## orthorhombic Rh2Sb (Pnma, No. 62)
r2SCAN results
interband contribution to ε_2 at 3 eV: 13
interband contribution to ε_2 at 5 eV: 8.3

## La2Pt5Cu5 (Pmmm)
r2SCAN results
interband contribution to ε_2 at 0.5 eV: 39
interband contribution to ε_2 at 0.75 eV: 31
interband contribution to ε_2 at 1 eV: 34
interband contribution to ε_2 at 1.25 eV: 30
interband contribution to ε_2 at 1.5 eV: 30
interband contribution to ε_2 at 2 eV: 25